DFT (LDA) run on AlCu₂Ti (#99) finished: ΔE_f = -0.20 eV per atom
r²SCAN+rVV10 run on HgCuBiS₃ (#160) finished: ΔE_f = -0.27 eV per atom
DFT-PBE run on KCrS2 (Fd-3m) finished: ΔE_f = -0.86 eV per atom
AM05 run on ZrNbC (R3m) (remark: doubtful: it includes the strain energy of another functional's geometry) finished: ΔE_f = -0.55 eV per atom
r²SCAN+rVV10 run on Ba₇O₂H₇Cl₃ (#160) finished: ΔE_f = -1.66 eV per atom
DFT (r2SCAN) run on TcZr₂H₂ (#139) finished: ΔE_f = -0.54 eV per atom
DFT (r2SCAN) run on Ni₄CoAs₂ (#58) finished: ΔE_f = -0.06 eV per atom
DFT (r2SCAN) run on AlKH₄ (#143) finished: ΔE_f = -0.24 eV per atom [expt.: AlKH4 (Pnma): formation enthalpy -183.7 kJ/mol (single crystal, 298 K)]
hybrid DFT (HSE06) run on Hg3W7As2S12 (P-6) finished: ΔE_f = -0.66 eV per atom
HSE06+D3 run on UTeO₆ (#148) finished: ΔE_f = -1.99 eV per atom
r²SCAN+rVV10 run on BaPoO3 (R-3c) finished: ΔE_f = -2.03 eV per atom
r²SCANh run on PdNa₂H₄ (#139) finished: ΔE_f = -0.34 eV per atom
r²SCAN+D3 run on palmierite-type V₂Sr₃O₈ finished: ΔE_f = -3.15 eV per atom
DFT (r2SCAN) run on Ir2ZnGa (Fm-3m) finished: ΔE_f = -0.41 eV per atom
DFT (r2SCAN) run on Pb3Fe2F10 (Immm) finished: ΔE_f = -2.43 eV per atom
DFT (r2SCAN) run on Co₂Fe₂LiP₁₂ (#12) finished: ΔE_f = -0.46 eV per atom
r²SCAN+rVV10 run on SnTl₂S₃ (#12) finished: ΔE_f = -0.49 eV per atom
DFT (r2SCAN) run on HfLu₂O₅ (#2) finished: ΔE_f = -3.84 eV per atom
DFT (r2SCAN) run on KLiF2 (I-42d) finished: ΔE_f = -3.00 eV per atom
r²SCAN+rVV10 run on Pa₃NaO₈ (#6) finished: ΔE_f = -3.61 eV per atom
DFT (r2SCAN) run on CuMnLaGe₂ (#129) finished: ΔE_f = -0.62 eV per atom
DFT (r2SCAN) run on BeRh₆MgP₃ (#187) finished: ΔE_f = -0.74 eV per atom
r²SCAN+U+rVV10 run on MoFeCl₆ (#3) finished: ΔE_f = -1.15 eV per atom
r²SCAN+rVV10 run on HgCs₂I₂F₂ (#139) finished: ΔE_f = -1.83 eV per atom